Li4Cu3Mn(PO4)4 (space group Pm) by r²SCAN+U → other spins edge below the valence band top 1.10 eV, other spins edge above the conduction band bottom 3.44 eV
Sr3Ga2P4 (space group C2/c), Ga on Sr's site, site 8f at 0.12 0.37 0.54 by r²SCAN with HSE06 band edges (remark: further charges may be stable) → transition level above valence band (+1/-1) 0.53 eV, transition level below conduction band (+1/-1) 1.24 eV
Fd-3m Lu2Ti2O7(110) on F-43m BeTe(110) by r²SCAN+rVV10 → work of separation 0.561 J/m², shortest distance across 1.53 Å, interface dipole -1.91 eV
PdSnSe (space group P2₁3) by DFT (r2SCAN) → mean Bader basin volume (Pd) 19.2 Å³, mean Bader basin volume (Sn) 20.7 Å³, mean Bader basin volume (Se) 23.5 Å³